DFT results

Q: What does r2SCAN+SOC give for a neutral Mg-on-Ag antisite (5-fold site) in Ba2MgAg3Sn4 (space group P-4m2) (30-atom supercell, referenced to the pure elements) (remark: doubtful: it includes the strain energy of another functional's geometry)?
A: The formation energy is -0.15 eV.

Q: What does r²SCAN give for RuAuZn2 (space group P4/mmm)?
A: The shear modulus is 76.6 GPa, the Young's modulus is 201 GPa, the Poisson ratio is 0.31, the density is 12.5 g/cm³, the hydrostatic bulk modulus is 176 GPa and the universal anisotropy index is 0.52.

Task: estimate the r2SCAN+D3(BJ) result for VPt2Te6 (space group P-3m1).
Answer: volume 25.3 Å³/atom

Task: estimate the r²SCAN result for Tm2ZnS4 (space group Pnma).
Answer: field gradient Vzz (Zn) -1.48 ×10²¹ V/m², field gradient's asymmetry (Zn) 0.78, quadrupole coupling size (Zn) 4.35 MHz and highest NQR line (Zn) 1.19 MHz

Q: What does r²SCAN give for MgCoSi2 (space group Cmcm)?
A: The net magnetic moment is 0.00 μB/atom.

Task: estimate the HISS result for CoRhFeGa (space group Pmmm).
Answer: volume 13.0 Å³/atom

Task: estimate the r²SCAN result for MnNi3Ge2 (space group P63/mmc).
Answer: states at the Fermi level 0.56 per eV per atom

Task: estimate the r2SCAN+rVV10 with HSE06 band edges result for ThO2(111) grown on GaAs(111)B, fit 2.
Answer: valence offset (film less substrate) -2.81 eV and conduction offset (film less substrate) 1.91 eV

Task: estimate the HSE result for a Te-on-Cd antisite in ordered CdTe0.75S0.25 (space group Pmn21) (on the 2a site, fractional coordinates 0, 0.83, 0.46) (remark: further charges may be stable).
Answer: transition level above valence band (+2/+1) 0.21 eV, transition level below conduction band (+2/+1) 1.43 eV, transition level above valence band (+1/0) 0.58 eV, transition level below conduction band (+1/0) 1.06 eV, transition level above valence band (0/-2) 1.54 eV and transition level below conduction band (0/-2) 0.10 eV

Q: What does r²SCAN give for the (001) face of PmCu2BS4 (space group I-42m) (remark: 4f levels left out)?
A: The surface ionization energy is 5.24 eV.

Q: What does r²SCAN give for ordered Ba1.5Ca0.5Au (space group C2/m)?
A: The energy above hull is 23 meV/atom, the cohesive energy is 3.07 eV/atom, the density is 5.46 g/cm³ and the formation energy with spin-orbit coupling is -0.571 eV/atom.

Task: estimate the r2SCAN+U result for TlCoOsO6 (space group P312).
Answer: formation energy -1.07 eV/atom